DFT results

- CdAgLaSb2 in P3m1, No. 156, at 4 GPa: DD-RSH-CAM theoretical Eg 0.26 eV
- Hf3GeO8(105) surface in I-42m, No. 121: r2SCAN meta-GGA surface energy σ 1.66 J m-2
- WLa6O12 in R-3, No. 148, at 600 K: r2SCAN meta-GGA lattice thermal conductivity along the a axis 1.9 W/m·K, lattice thermal conductivity along the b axis 1.9 W/m·K, κph ∥ c 2.2 W/m·K
- TaBiPb2O6 in R-3, No. 148: HSE06 hybrid DFT theoretical direct band gap 2.90 eV, theoretical SOC-corrected band gap 2.56 eV, theoretical minimum vertical band gap in the presence of SOC 2.61 eV
- NpLiCsBr6 in P-31c, No. 163: r²SCAN+U local magnetic moment on Np 2.99 Bohr magnetons
- C12H11NO2 in P-1, No. 2: r2SCAN meta-GGA r2SCAN Eg w/o SOC 2.63 eV
- Sc4TeS4(001) surface in I4/m, No. 87: r2SCAN meta-GGA Ead (intact H2, r2SCAN) -0.17 eV
- magnesium substituting for gallium at the Pt(311)/GaN(10-10) interface, 0.67×10¹⁴ per cm²: r2SCAN meta-GGA (remark: an idealized interface; this method failed its lab check on Si and Ge) change in the conduction-band Schottky barrier with dopant segregation (doped − undoped) 0.12 eV
- Gd2H2I3Cl in P3m1: r²SCAN+rVV10 Bader volume averaged over Gd sites 16.5 Å3, Bader volume averaged over H sites 8.1 Å3, Bader volume averaged over I sites 40.8 Å3, Bader volume averaged over Cl sites 30.3 Å3
- R-3m Ba3P2O8 (0001) deposited on R-3c alumina (0001): r²SCAN+rVV10 work of separation per unit area 1.59 J m-2, shortest distance across the interface 1.86 Å, interfacial dipole -2.29 eV
- C8H8CuN2O6 in P21/c: HSE06 hybrid DFT theoretical Eg 4.45 eV
- AlInLi2S2Se2 in C2, No. 5: PET-OMat-S (machine-learned potential) minimum optical phonon frequency ω_min at the Γ point (imaginary modes negative) 78.31 cm-1
- Cs2Hg2UBr6 in C2/m: r²SCAN+rVV10 E_above_hull 131 meV/atom, E_coh per atom 3.07 eV per atom, density ρ 5.43 g/cm³, formation energy E_f calculated with spin–orbit coupling (SOC) -1.419 eV per atom
- Er2BaS4 in Pnma, No. 62: r²SCAN shifted to the HSE06 gap (remark: 4f levels left out) theoretical absorption onset energy minus bandgap 0.83 eV, direct absorption onset at α = 10 μm⁻¹ 4.07 eV, absorption coefficient at 589 nm from direct transitions 0.00 per μm, η_max of an ideal 0.5 μm thick solar cell (direct transitions only) 2.0 %
- amorphous Sb36Se64: r²SCAN+rVV10 (remark: a learned potential made the glass; this method failed its lab check; its conductivities tend to be low) Allen–Feldman κ at 600 K 0.168 W/m·K
- BeCd4Se3Te2 in Imm2: MACE-MPA-0 (machine-learned potential) minimum optical phonon frequency ω_min at the Γ point (imaginary modes negative) 27.12 cm-1
- Al4InSc3N8 in Cm, No. 8, point defect Sn(Al) (site 4 of 4), 1 in 8: r²SCAN+D3(BJ) substitution energy 4.25 eV
- Y3C in Immm, (013) surface: r²SCAN+rVV10 E_vac − EF 3.60 eV
- ZnZr3 in P4/mmm, No. 123: r2SCAN meta-GGA average volume per atom 21.0 Å³/atom
- NbFeSr2O6 in I4/m, No. 87: r²SCAN+U average volume per atom 12.5 Å³/atom
- AlCsTe2 in Ama2, No. 40: PET-OMAD-S (machine-learned potential) ΔEf -0.78 eV per atom
- Pd2La2Ge in C2/c, No. 15: r2SCAN meta-GGA imaginary dielectric function ε2 (interband only) at 3 eV 11, imaginary dielectric function ε2 (interband only) at 5 eV 9.5
- Mg5Ag in R32: r2SCAN meta-GGA average partial charge on magnesium by Bader partitioning 1.17 e, average partial charge on silver by Bader partitioning -3.04 e
- Ni10ErSi2 in P4/nmm, No. 129: r2SCAN meta-GGA Ni–Si nearest-neighbor distance 2.29 Å, distance between nearest nickel atoms 2.38 Å, Er–Ni nearest-neighbor distance 2.85 Å
- Ir2Ni5Co2 in P-1, No. 2: r2SCAN meta-GGA per-atom electron population of the occupied Co(3d) states 7.7, occupied Co 3d band centre relative to EF -2.80 eV, per-atom electron population of the occupied Ni(3d) states 8.8, occupied Ni 3d band centre relative to EF -2.28 eV, per-atom electron population of the occupied Ir(5d) states 8.0, occupied Ir 5d band centre relative to EF -3.71 eV
- RbBa4F10 in I4/mmm: r2SCAN meta-GGA barium 5d density of states at the Fermi energy per eV per barium atom 0.005, fluorine 2p density of states at the Fermi energy per eV per fluorine atom 0.48
- a-La40O60, point defect Ca(i), mean over sites: HSE06 hybrid DFT (remark: this method failed its lab check; a learned potential made the glass; the carrier often lies away from the defect) (+2/0) charge transition level above the VBM 4.10 eV, (+2/0) charge transition level below the CBM 0.67 eV
- InAuAgPd in F-43m, No. 216: r2SCAN meta-GGA reflectivity (450 nm) 31 %, reflectivity (550 nm) 55 %, reflectivity (633 nm) 89 %, reflectivity (650 nm) 91 %
- Sn2LaCa3 in Pmc2_1, No. 26: r2SCAN meta-GGA ⟨μ_spin(La)⟩ including induced moments 0.97 Bohr magnetons
- Sn4Ca3 in Immm, No. 71: r2SCAN meta-GGA density of states at the Fermi level 0.38 per eV per atom
- SnAg2TeS2 in Imm2, No. 44, free holes: HSE06 + spin-orbit coupling maximum power factor per unit relaxation time (PF/τ) at 300 K 6.4 ×10¹⁰ W/(m K² s), maximum power factor per unit relaxation time (PF/τ) at 600 K 20 ×10¹⁰ W/(m K² s), maximum power factor per unit relaxation time (PF/τ) at 900 K 40 ×10¹⁰ W/(m K² s)
- HfSc3As4 in Cmmm, No. 65: r2SCAN meta-GGA occupied As 4p band centre relative to EF -3.42 eV